| compound | symmetry | functional | result |
|---|---|---|---|
| K2Pd3Se4 | Fmmm | HSE06 | cell volume 956.1 Å³; number of formula units Z 4 |
| NWZr2 | P6_3/mmc | MS-PBEl | cell volume V (Z = 2) 127.5 Å³; volume per atom 15.93 Å³ |